Computed values

crystal & symmetry & theory & result \\
\hline
La4Bi2AsS & Imma, orthorhombic & r2SCAN+rVV10 & average partial charge on lanthanum by Bader partitioning 1.59 e; average partial charge on bismuth by Bader partitioning -1.54 e; average partial charge on arsenic by Bader partitioning -1.77 e; average partial charge on sulfur by Bader partitioning -1.49 e \\
Mg18In11 & Cm & DFT-r2SCAN & average partial charge on magnesium by Bader partitioning 1.19 e; average partial charge on indium by Bader partitioning -1.87 e \\